| Compound | Symmetry | Case | Method | Remark | Result |
|---|---|---|---|---|---|
| AlMo2Rh | P4/mmm | - | PET-MAD-S 1.6 (machine-learned potential) | without LO-TO splitting | highest optical phonon frequency at Γ 328 cm^-1 |
| (NH4)4P4S8·2H2O | Pbam | - | r2SCAN+rVV10 | - | N 2p electron count per atom (filled states) 4.2; occupied N 2p band center relative to the valence band maximum -8.53 eV; H 1s electron count per atom (filled states) 0.4; occupied H 1s band center relative to the valence band maximum -8.53 eV; P 3p electron count per atom (filled states) 2.5; occupied P 3p band center relative to the valence band maximum -4.52 eV |
| AgMnS2 | P63/mmc | - | r2SCAN | - | Ag 4d electron count per atom (filled states) 9.7; Ag 4d-band center vs. EF (occupied states) -4.21 eV; Mn 3d electron count per atom (filled states) 5.2; Mn 3d-band center vs. EF (occupied states) -3.59 eV; S 3p electron count per atom (filled states) 4.8; S 3p-band center vs. EF (occupied states) -3.67 eV |
| Li4O8Re3 | R-3m | - | r2SCAN | - | net spin moment 0.00 μB/atom |
| MoO3(100)/HfSe2(0001) interface | - | - | r2SCAN+rVV10 | - | W_sep 0.18 J m⁻²; shortest interatomic distance across the interface 3.04 Å; interface dipole potential step ΔV 0.77 eV |
| Ru3Al2Si3 | P-1 | - | r2SCAN with HSE06 band edges | - | p-type doping limit above the VBM -0.28 eV; n-type doping limit below the CBM 0.21 eV |
| CsKSc8Ti2B16O4 | P2/m | - | r2SCAN+rVV10 | - | B0 173 GPa |
| BeHgTe2 | I-42d | - | HSE06 | - | calculated band gap 1.88 eV |
| Ti8C5(0001) on AlN(0001)A, lattice match 2 | - | - | r2SCAN+rVV10 with HSE06 band edges | this method failed a lab check: a barrier's change between two metals on one substrate | electron barrier height 2.86 eV; hole barrier height 2.78 eV |
| AlCa2ClO3 | P4/nmm | - | an estimate of Ce³⁺'s light (r2SCAN+U ΔSCF and a learned potential's force constants, scaled to measurement) | - | estimated photon energy of 5d → 4f emission from trivalent cerium 3.08 eV |
| SrTiF6·2H2O | P21/c | - | r2SCAN | - | rms atomic displacement of strontium per Cartesian direction at 0 K 0.044 Å; rms atomic displacement of titanium per Cartesian direction at 0 K 0.044 Å; rms atomic displacement of oxygen per Cartesian direction at 0 K 0.077 Å; rms atomic displacement of hydrogen per Cartesian direction at 0 K 0.155 Å; rms atomic displacement of fluorine per Cartesian direction at 0 K 0.075 Å |
| Cu2MgO4 | I41/a | mobile electrons | r2SCAN+SOC | The undoped crystal's own electrons and holes change the coefficient by 10 μV/K or more up to 10¹⁹ per cm³ at 900 K, and the second set's often at heavier doping and lower temperature too. Those values hang on the gap, and on giving electrons and holes the same relaxation time. r2SCAN usually makes a gap too narrow | thermopower at 900 K for a doping level of 1e+18 cm⁻³ -412 μV K⁻¹; thermopower at 900 K for a doping level of 1e+19 cm⁻³ -485 μV K⁻¹; thermopower at 900 K for a doping level of 1e+20 cm⁻³ -328 μV K⁻¹; thermopower at 900 K for a doping level of 1e+21 cm⁻³ -143 μV K⁻¹ |
| Mn2Ir3B2 | Cmmm | - | r2SCAN | - | volume 12.1 A^3/atom |
| Ga3SiY | C2/m | - | r2SCAN | - | ΔHf -0.35 eV/atom |
| FIn | Pbcm | - | r2SCAN+rVV10 | - | in-plane electron effective mass 0.27 m_0; electron density-of-states effective mass 0.99 m_0; 300 K effective density of conduction-band states NC 2.5e+19 cm⁻³; spacing of the two lowest CBs 0.00 eV; effective mass of holes 0.36 m_0; effective mass of holes within the layers 0.26 m_0 |
| H6Na2O6Pb | R-3 | - | r2SCAN+rVV10 shifted to the HSE06 gap | - | direct-transition absorption onset at α = 1 × 10⁴ cm⁻¹ 4.15 eV; calculated offset of the absorption onset above the band gap 0.15 eV; direct-transition absorption onset at α = 10 × 10⁴ cm⁻¹ 4.68 eV; α_direct at λ = 589 nm 0.00 per μm; photovoltaic efficiency limit of a 0.5 μm film from direct optical transitions 0.0 % |
| Ba2C6CaN6O6 | R-3 | O-on-N antisite, Δμ from equilibrium with the host's decomposition products | r2SCAN with HSE06 band edges | - | formation energy (charge 0, Fermi level at VBM) 3.13 eV; formation energy (charge -1, Fermi level at VBM) 7.31 eV |
| F2OSe | P21 | - | r2SCAN+rVV10 shifted to the HSE06 gap | - | direct-transition absorption onset at α = 1 × 10⁴ cm⁻¹ 5.96 eV; calculated offset of the absorption onset above the band gap 0.03 eV; direct-transition absorption onset at α = 10 × 10⁴ cm⁻¹ 6.01 eV; α_direct at λ = 589 nm 0.00 per μm; photovoltaic efficiency limit of a 0.5 μm film from direct optical transitions 0.0 % |
| Ce8VS17 | C2/m | - | r2SCAN | - | shortest V–S distance 2.34 Å; shortest Ce–S distance 2.76 Å |
| ordered Ta0.25Nb0.75N | Cm | - | r2SCAN | doubtful: two programs disagree under PBEsol | ΔHf -1.30 eV/atom |
| AgHf2Pt3 | P4mm | - | r2SCAN | - | unscreened Drude plasma energy 4.67 eV; lowest bare plasma energy over all polarisations 4.01 eV; lowest plasmon energy ħω_pl 11.69 eV; fraction of incident sunlight absorbed by an opaque specimen 53 %; visible light transmittance of a 10 nm film 37 %; spectral extent of optical hyperbolicity 0.00 eV |
| CaH8Y2 | Immm | - | r2SCAN | - | r2SCAN-calculated gap in the absence of spin-orbit effects 0.98 eV |
| Ba3Cl4F4Pb | P4mm | - | r2SCAN | - | volume 22.6 A^3/atom |
| Ce2Fe2O3S2 | I4/mmm | - | HSE06 | - | calculated band gap 0.46 eV |